Computed values

AlAs2GaMg2O2 (Pc, No. 7)
functional: optPBE-vdW
cell volume (16 atoms): 277.2 Å³
volume per atom: 17.33 Å³